First-principles data

Cs$_{3}$TeO$_{4}$H (space group P-43m) | MACE-MPA-0 (machine-learned potential) | unit cell volume (Z = 1): 243.1 Å³ | volume per atom: 27.01 Å³
V$_{3}$Pb$_{2}$O$_{9}$ (space group P-3m1) | r²SCAN | cell volume (14 atoms): 163.4 Å³
magnesium ditantalate (space group C2/m) | MACE-MPA-0 (machine-learned potential) (remark: doubtful: the cells may differ in a second way, such as a distortion that only some of them made, so their differences needn't come from the stated change) | unit-cell volume (Z = 2): 230.0 Å³ | volume per atom: 12.78 Å³
MgMn$_{2}$Fe$_{2}$P$_{4}$O$_{16}$ (space group P1) | r2SCAN+U | cell volume: 292.2 Å³ | number of atoms in the cell: 25
BiLiSr (space group P6$_{3}$/mmc) | optB88-vdW | conventional cell volume: 176.8 Å³ | number of formula units Z: 2
titanium(III) nitride | GGA-PBE | conventional cell volume (Z = 4): 76.63 Å³
TiNb2In (space group P42/mmc) | GGA-PBEsol | volume of the conventional unit cell (8 atoms): 143.7 Å³
Pb$_{3}$K (space group Pm-3m) | r²SCAN | cell volume: 127.4 Å³ | number of atoms in the cell: 4
Zn$_{2}$MgSSe$_{2}$ (space group Immm) | PET-MAD-S 1.6 (machine-learned potential) | volume of the conventional unit cell: 222.0 Å³ | number of formula units Z: 2
ZrAg$_{3}$KSe$_{2}$S$_{2}$ (space group Cmm2) | HSE | unit cell volume (18 atoms): 520.4 Å³
TiNbHfN$_{3}$ (space group P312) | HISS | volume of the conventional unit cell: 129.5 Å³ | number of formula units Z: 2 | volume per atom: 10.79 Å³
InZn$_{3}$Mg$_{4}$ (space group P4/mmm) | HSE | volume of the conventional unit cell (8 atoms): 155.5 Å³
InScS$_{2}$ (space group R-3m) | r²SCAN | unit cell volume (hexagonal axes, Z = 3): 272.6 Å³ | volume per atom: 22.72 Å³
SnCSi$_{6}$ (space group R3m) | PET-OMat-S (machine-learned potential) | unit cell volume (hexagonal axes): 456.1 Å³ | number of atoms in the cell: 24
PbSnLa$_{2}$O$_{2}$ (space group P4mm) | MACE-MPA-0 (machine-learned potential) | cell volume V: 140.9 Å³ | number of atoms in the cell: 6
TaCuAg$_{2}$Te$_{4}$ (space group P-42m) | r²SCAN | unit cell volume: 247.4 Å³ | number of atoms in the cell: 8
zinc-blende SnC (space group F-43m) | LDA | unit cell volume: 126.8 Å³ | number of formula units Z: 4 | volume per atom: 15.85 Å³
RuPbO$_{3}$ (space group P2$_{1}$/m) | GGA-PBEsol | cell volume V: 130.6 Å³ | number of atoms in the cell: 10
SrHg2F6 (space group Immm) | r2SCAN+rVV10 | volume of the conventional unit cell: 263.9 Å³ | number of formula units Z: 2
Sb$_{4}$As$_{2}$Te$_{3}$ (space group C2/m) | r2SCAN+rVV10 | unit-cell volume: 525.4 Å³ | number of atoms in the cell: 18
In$_{4}$Al$_{2}$As$_{5}$P (space group P1) | PET-OMat-S (machine-learned potential) | volume of the unit cell: 322.1 Å³ | number of formula units Z: 1
Pt$_{8}$Ac$_{3}$Rb (space group R3m) | r²SCAN | volume of the unit cell (hexagonal axes, Z = 3): 756.0 Å³
PbCdF$_{6}$ (space group R-3) | optB88-vdW | unit cell volume (hexagonal axes, Z = 3): 364.9 Å³
Tl2HgZn2I6 (space group P-1) | r2SCAN+rVV10 | unit cell volume: 411.5 Å³ | number of atoms in the cell: 11
NaFr$_{2}$SbCl$_{6}$ (space group R-3m) | HSEsol | cell volume V (hexagonal axes): 1913 Å³ | number of formula units Z: 6
ZnHfO3 (space group R-3) | rMS-RPBEl | cell volume V (hexagonal axes): 354.6 Å³ | number of formula units Z: 6
Sc$_{8}$C$_{4}$N (space group R-3m) | r²SCAN | volume of the unit cell (hexagonal axes): 617.4 Å³ | number of formula units Z: 3
La2Ti2SiO9 (space group C2/m) | r²SCAN | volume of the conventional unit cell (Z = 4): 698.3 Å³
AlAsSiSe (space group P3m1) | PBEsol+D3(BJ) | cell volume V (4 atoms): 89.48 Å³ | volume per atom: 22.37 Å³
CaSc2ZrO6 (space group R-3) | GGA-PBEsol | cell volume (hexagonal axes): 416.0 Å³ | number of atoms in the cell: 30
AlBe$_{3}$Ti$_{3}$ (space group Cmcm) | GGA-PBE | unit-cell volume: 376.6 Å³ | number of atoms in the cell: 28 | volume per atom: 13.45 Å³
LaHo2Si4 (space group Immm) | r²SCAN | unit cell volume (Z = 2): 297.8 Å³